Simulation summary

trigonal Zn3SSe2 (P3m1) by r2SCAN -> lowest optical phonon at the zone centre (negative if imaginary) 34.75 cm⁻¹, mean lattice thermal conductivity at 300 K 13.67 W/(m K), lattice thermal conductivity across the c axis at 300 K 15.06 W/(m K), mean lattice thermal conductivity at 300 K with a single isotope of each element 14.21 W/(m K)
trigonal MgCd3Te4 (P3m1), +2% uniaxial strain parallel to [1-100] by MACE-MPA-0 (machine-learned potential) -> lowest optical phonon at the zone centre (negative if imaginary) 23.61 cm⁻¹
rhombohedral Si5Ge3Sn2 (R3m) by r2SCAN -> lowest optical phonon at the zone centre (negative if imaginary) 43.09 cm⁻¹
monoclinic MgCuGaTe3 (Cm) by PET-OMat-S+D3(BJ) (machine-learned potential) -> lowest optical phonon at the zone centre (negative if imaginary) 39.48 cm⁻¹
cubic Rb2NaHgF6 (Fm-3m), fixed Rb2NaZnF6 cell by PET-MAD-S 1.6 (machine-learned potential) -> lowest optical phonon at the zone centre (negative if imaginary) 39.12 cm⁻¹
PbGe4C (I-4m2), at 3 GPa by HSE06 -> lowest optical phonon at the zone centre (negative if imaginary) 18.46 cm⁻¹
orthorhombic TaNbAs2O10 (Amm2) by r2SCAN -> lowest optical phonon at the zone centre (negative if imaginary) 58.67 cm⁻¹, mean electronic relative permittivity 3.585, long-wavelength refractive index (mean over directions) 1.893
Sr2BaIn (P4mm), on the lattice of Sr2BaAl by r2SCAN -> lowest optical phonon at the zone centre (negative if imaginary) 49.90 cm⁻¹